{"formula": "B3 Ba1 Li1 N6 Sr3", "sg": "R-3m, No. 166", "xc": "HSE06+BSE", "binding energy of the lowest direct exciton [eV]": 0.634, "energy of the lowest bright exciton [eV]": 3.611, "refractive index at 589 nm with excitons": 2.129}
{"formula": "tricalcium tungstate", "sg": "C2/m, No. 12", "xc": "G0W0+BSE", "binding energy of the lowest direct exciton [eV]": 1.383, "energy of the lowest bright exciton [eV]": 4.075, "refractive index at 589 nm with excitons": 2.067}